{"compound": "Ga₂GdIr₂", "space_group": "I4/mmm", "system": "-1% uniaxial strain along [001]", "method": "HSE06", "calculated band gap [eV]": 0.0}
{"compound": "In₂Pd₈Te", "space_group": "P4/mmm", "method": "r2SCAN", "interband ε2 (3 eV)": 9.0, "interband ε2 (5 eV)": 5.1}
{"compound": "Cl₅In₂Pr", "space_group": "Pnma", "method": "r2SCAN+rVV10 and r2SCAN", "mean longitudinal polar phonon [meV]": 20}
{"compound": "ordered In₀.₂₅Al₀.₇₅N", "space_group": "Cm", "method": "r2SCAN", "electronic permittivity": 4.81, "lowest optical vibration at Γ [cm⁻¹]": 139, "highest vibration at Γ, with the longitudinal shift [cm⁻¹]": 851, "mean frequency of the polar vibrations [cm⁻¹]": 562}
{"compound": "GaMg", "space_group": "I4₁/a", "method": "r2SCAN, with independent particles", "film's extinction coefficient k at 365 nm": 4.13, "film's refractive index n at 365 nm": 1.23}
{"compound": "hafnon (HfO₄Si)", "system": "defect pair of F incorporated on the O sublattice and interstitial H", "method": "HSE06", "remark": "the host may rearrange around F_O–H_i(-2); some electrons of F_O–H_i(-4) may be the host's own", "transition level above valence band (-2/-4) [eV]": 6.90, "transition level below conduction band (-2/-4) [eV]": 0.34}
{"compound": "Ca₂Ga₅Ir₃", "space_group": "Ibam", "method": "r2SCAN", "nearest neighbours (Ir–Ga) [Å]": 2.45, "nearest neighbours (Ca–Ir) [Å]": 3.03}
{"compound": "Ca2InTaO6", "space_group": "P21/c", "system": "at 600 K", "method": "r2SCAN", "median free path (heat carriers) [nm]": 16, "median speed (heat carriers) [km/s]": 3.2, "median lifetime (heat carriers) [ps]": 4.1}
{"compound": "Dy₁₁S₁₆", "space_group": "P2₁2₁2", "method": "r2SCAN", "bulk modulus [GPa]": 70}
{"compound": "CuGe₂NiO₆", "space_group": "C2/c", "method": "r2SCAN+U", "energy above hull [meV/atom]": 48, "density [g/cm³]": 5.53}
{"compound": "Co₂O₁₂RuSr₆", "space_group": "C2/m", "system": "Mössbauer hyperfine parameters of 99Ru", "method": "r2SCAN", "isomer shift against Ru metal (Ru) [mm/s]": 0.04, "quadrupole coupling (Ru) [mm/s]": 0.03, "field gradient Vzz (Ru) [×10²¹ V/m²]": 0.39, "field gradient's asymmetry (Ru)": 0.45}
{"compound": "C₁₈H₂₀N₄NiO₆", "space_group": "P1̄", "method": "r2SCAN+rVV10", "elastic constant (C45) [GPa]": -2.1, "elastic constant (C46) [GPa]": -1.0, "elastic constant (C56) [GPa]": 2.7}